Within PET-OMat-S (machine-learned potential), CCa₂ in Fm3̄m, cubic is found to have a unit cell volume of 246.0 Å³, a number of atoms in the cell of 12 and a volume per atom of 20.50 Å³.

Ni3AuIn8 in Ibam was studied in HSE06, where its conventional cell volume (Z = 4) equals 929.4 Å³.

Within r2SCAN+U, Sr4TaVO8 in Cmmm is found to have a unit-cell volume of 394.2 Å³ and a number of formula units Z of 2.

ZnO in P42/mnm was studied in SevenNet-l3i5 (machine-learned potential), where its cell volume equals 104.0 Å³ and its number of atoms in the cell equals 8.